* tetragonal CuPd4 [I4/mmm]: r2SCAN plasma frequency 5.94 eV, RMS Fermi velocity 3.88 ×10⁵ m/s, figure of merit ρ0λ 7.42 ×10⁻¹⁶ Ω m², lowest plasma frequency ωp 5.54 eV, plasma frequency along the direction where it is highest 6.14 eV, ρλ along the most favorable axis 6.59 ×10⁻¹⁶ Ω m²
* tetragonal PtCo2(110) [I4/mmm], 5.6 Å film: HISS density of electronic states g(E) within roughly 0.2 eV on either side of the Fermi level 0.290 states/eV per atom, spin polarization near EF -30.51 %, maximum local spin moment 2.278 μB
* orthorhombic In2BaTe2S2 [Cccm]: r2SCAN+rVV10 (remark: without LO-TO splitting) highest phonon wavenumber at q = 0 (without LO–TO splitting) 321 cm^-1
* Bi2O2Te (112)/Si2N2O (100) interface: r2SCAN+rVV10 shortest interatomic distance across the interface 2.15 Å